First-principles data

Crystal  Symmetry  Theory  Result
Al3InAs3P  Amm2  SevenNet-l3i5 (machine-learned potential)  cell volume V 386.3 Å³; number of atoms in the cell 16
AlGa2InO6  R3  DFT (PBE)  cell volume V (hexagonal axes) 311.0 Å³; number of atoms in the cell 30; volume per atom 10.37 Å³